Formula	Symmetry	Case	Theory	Result
K<sub>4</sub>MnMo<sub>4</sub>O<sub>15</sub>	P-3	-	r2SCAN+U	vibrational free energy (50 K) 63 meV/atom; vibrational free energy (100 K) 61 meV/atom; vibrational free energy (200 K) 47 meV/atom; vibrational free energy (298 K) 26 meV/atom; vibrational free energy (600 K) -76 meV/atom; vibrational free energy (1000 K) -267 meV/atom
Zn<sub>2</sub>SnS<sub>4</sub>	I-42m	-	r2SCAN meta-GGA	shear modulus 25 GPa; Young's modulus 62 GPa
Zr<sub>2</sub>Co<sub>2</sub>In	P4/mbm	(100) slab, top layer Zr, then Co	r2SCAN meta-GGA	surface energy 1.9 J/m²
BaPtAgBi<sub>2</sub>	P4/nmm	-	r2SCAN+rVV10	field gradient Vzz (Ba) 3.61 ×10²¹ V/m²; field gradient's asymmetry (Ba) 0.00; quadrupole coupling size (Ba) 20.6 MHz; highest NQR line (Ba) 10.3 MHz; field gradient Vzz (Ag) -1.53 ×10²¹ V/m²; field gradient's asymmetry (Ag) 0.00